Calculated properties

alpha-silicon nitride (P31c, #159) by r²SCAN -> volume of the conventional unit cell (28 atoms) 292.5 Å³, volume per atom 10.45 Å³
fluorite CdF2 (Fm-3m) by GGA-PBE -> unit-cell volume 165.6 Å³, number of atoms in the cell 12
Y4Th2Zr3O14Cl2F2 (P-3m1, #164) by r²SCAN+rVV10 -> volume of the unit cell (Z = 1) 381.0 Å³
zinc-blende SiGe (F-43m, #216) by rSCAN -> unit cell volume 170.4 Å³, number of formula units Z 4
Na3LiCl4 (Pm-3m, #221) by GGA-PBEsol -> unit cell volume 166.0 Å³, number of formula units Z 1
LaSc3I4Br4 (Cm, #8) by vdW-DF-C09 -> conventional cell volume (24 atoms) 729.7 Å³
InB3PBi3 (Pmm2) by PET-OMAD-S (machine-learned potential) -> unit-cell volume 165.4 Å³, number of formula units Z 1
HgZnTe2 (P3m1) by GGA-PBE -> unit cell volume (12 atoms) 396.0 Å³
Zr2S (P63/mmc, #194) by r²SCAN-L -> unit cell volume 122.5 Å³, number of formula units Z 2
V6AlZn (Pm-3, #200) by r²SCAN -> cell volume V 107.6 Å³, number of formula units Z 1
InAlGa2S6 (Cm, #8) by PET-OMAD-S (machine-learned potential) -> volume of the unit cell 399.3 Å³, number of formula units Z 2
AgSnSbSe3 (Pmn21) by r²SCAN -> unit cell volume (Z = 4) 723.4 Å³